First-principles data

We ran r²SCAN+U on hexagonal NiKCl<sub>3</sub> [P6<sub>3</sub>/mmc] and found that its θ<sub>CW</sub> is -29 K.